Calculated properties

When NbNH [Pmn2_1] is calculated with DFT-PBEsol, the unit-cell volume is 55.06 Å³ and the number of formula units Z is 2.